{"compound": "Sc5Ru4Zn", "space_group": "P4/mmm, No. 123", "method": "r2SCAN meta-GGA", "unscreened plasma energy of free electrons [eV]": 5.77, "least unscreened plasma energy over polarisations [eV]": 5.39, "lowest plasmon [eV]": 11.65, "sunlight absorbed by an opaque piece [%]": 42, "daylight through a 10 nm film [%]": 32, "width of hyperbolic range [eV]": 0.00}
{"compound": "La2NiP2", "space_group": "P63/mmc", "method": "r2SCAN meta-GGA", "unscreened plasma energy of free electrons [eV]": 1.89, "least unscreened plasma energy over polarisations [eV]": 1.37, "lowest plasmon [eV]": 15.03, "sunlight absorbed by an opaque piece [%]": 60, "daylight through a 10 nm film [%]": 35, "width of hyperbolic range [eV]": 0.00}